DFT results

At the r2SCAN with HSE06 band edges level, N on Al's site in CuAu-ordered GaAlN2 (space group P-4m2) shows a transition level above valence band (+2/+1) of 1.06 eV, a transition level below conduction band (+2/+1) of 3.11 eV, a transition level above valence band (+1/0) of 2.29 eV, a transition level below conduction band (+1/0) of 1.87 eV, a transition level above valence band (0/-1) of 2.52 eV and a transition level below conduction band (0/-1) of 1.65 eV.
According to r2SCAN+rVV10 with HSE06 band edges, Sb replacing Te in pyrite-type magnesium ditelluride (remark: further charges may be stable) has a transition level above valence band (0/-1) of 0.42 eV and a transition level below conduction band (0/-1) of 1.40 eV.